HSE06 hybrid DFT run on alpha-SSn, -1.5% (001) biaxial strain finished: longest Sn–neighbour distance in the first coordination sphere = 2.635 Å, strain perpendicular to the (001) plane = 2.289 %
r²SCAN+rVV10 run on Se4Sn2Te2Ti in C2/m, -1% (001) biaxial strain finished: longest Sn–neighbour distance in the first coordination sphere = 2.901 Å, strain perpendicular to the (001) plane = 1.584 %